DFT results

DFT-HSE06 run on BaLaCrTiO₆ (space group F-43m) finished: size of the largest magnetic moment inside any chromium atomic sphere = 2.40 μ_B
DFT-HSE06 run on Fe2Cr3O12 (space group P21/c) finished: size of the largest magnetic moment inside any iron atomic sphere = 4.02 μ_B
DFT-HSE06 run on BaSr₃Co₄O₁₂ (space group P1) finished: size of the largest magnetic moment inside any cobalt atomic sphere = 0.96 μ_B
DFT-HSE06 run on Sr₂CoMnO₆ (space group I4/mmm) finished: size of the largest magnetic moment inside any cobalt atomic sphere = 2.79 μ_B, size of the largest magnetic moment inside any manganese atomic sphere = 2.77 μ_B, size of the largest magnetic moment inside any oxygen atomic sphere = 0.20 μ_B
DFT-HSE06 run on C₂₂H₁₆CuN₁₀O₆ (space group P-1) finished: size of the largest magnetic moment inside any copper atomic sphere = 0.74 μ_B
DFT-HSE06 run on V3OF11 (space group P1) finished: size of the largest magnetic moment inside any vanadium atomic sphere = 0.74 μ_B
DFT-HSE06 run on TbYCr₂O₈ (space group F222) (remark: 4f moments left out) finished: size of the largest magnetic moment inside any chromium atomic sphere = 0.79 μ_B
DFT-HSE06 run on C₄H₁₈Cl₂CuN₁₀O₂ (space group P-1) finished: size of the largest magnetic moment inside any copper atomic sphere = 0.71 μ_B